- WCoAl5 intermetallic [P4/mmm]: DFT (r2SCAN) density 6.069 g/cm³, mean distance to the nearest neighbour 2.504 Å, lattice constant a 4.066 Å, lattice constant c 6.251 Å, mean distance from the W site to its 12 nearest neighbours 2.780 Å
- BaSrCl4 [P4/mmm], 1 + 1 superlattice: DFT (r2SCAN) density 3.306 g/cm³, mean distance to the nearest neighbour 3.076 Å, lattice constant a 5.059 Å, lattice constant c 7.197 Å, mean distance from Sr to its 8 nearest neighbours 3.062 Å, mean distance from Ba to its 8 nearest neighbours 3.148 Å
- Cd2Ag2ScLaP4 [P3m1], 2:2 superlattice: hybrid DFT (HSE06) density 5.941 g/cm³, mean distance to the nearest neighbour 2.655 Å, lattice constant a 4.201 Å, lattice constant c 27.36 Å, mean distance from La to its 6 nearest neighbours 2.971 Å, mean distance from Sc to its 6 nearest neighbours 2.797 Å
- melt-quenched amorphous Sn0.65In0.2W0.15O2.05: r²SCAN+rVV10 (remark: a learned potential made the glass) density 6.585 g/cm³, Young's modulus 97.109 GPa, mean coordination of the cations 5.708, mean bond length 2.046 Å, formation energy -1.826 eV/atom
- Ni8Rh15VO32 [Cm]: r²SCAN+U density 6.97 g/cm³, energy above competing phases 59 meV/atom
- BiZnO3 (bismuth zinc oxide) [R3]: r²SCAN+rVV10 density 8.55 g/cm³, energy above competing phases 108 meV/atom, cohesive energy 3.82 eV/atom
- LaGdBiO2 (lanthanum gadolinium bismuth oxide) [P4/mmm]: DFT-PBEsol density 8.291 g/cm³, mean distance to the nearest neighbour 2.544 Å, lattice constant a 3.947 Å, lattice constant c 13.81 Å, mean distance from the Gd site to its 4 nearest neighbours 2.262 Å
- LaTa5N4 (lanthanum tantalum nitride) [C2/m]: DFT (r2SCAN) density 13.36 g/cm³, energy above competing phases 64 meV/atom, cohesive energy 7.45 eV/atom, states at Fermi level 0.38 per eV per atom
- Ir3Si4 (iridium silicide) [C2/m]: DFT (r2SCAN) density 10.61 g/cm³, mean distance to the nearest neighbour 2.415 Å, lattice constant a 11.83 Å, lattice constant b 3.683 Å, lattice constant c 4.951 Å, β of the conventional cell 92.23 ° [measured: Ir3Si4 (Rh3Si4 type, Pnma): density = 11.36 g/cm³ (powder, X-ray density)]
- MnSn2Se3S3 [Cm]: rVV10 density 4.877 g/cm³, mean distance to the nearest neighbour 2.552 Å, lattice constant a 13.40 Å, lattice constant b 3.726 Å, lattice constant c 8.754 Å, β of the conventional cell 103.0 °
- GeSe [Cmcm]: r²SCAN+rVV10 density 4.80 g/cm³, energy above competing phases 30 meV/atom, cohesive energy 3.59 eV/atom, states at Fermi level 0.07 per eV per atom [measured: GeSe (Pnma): cohesive energy = 642 kJ/mol (heats of formation); GeSe (orthorhombic, Pnma): density = 5.52 g/cm³]
- BaSe3S4 [P3]: r²SCAN+rVV10 density 3.75 g/cm³, energy above competing phases 85 meV/atom, cohesive energy 3.41 eV/atom